Computed values

| compound | symmetry | theory | unit cell volume [Å³] | number of atoms in the cell |
|---|---|---|---|---|
| MgBeB8 | Pmn2_1, orthorhombic | r2SCAN meta-GGA | 176.8 | 20 |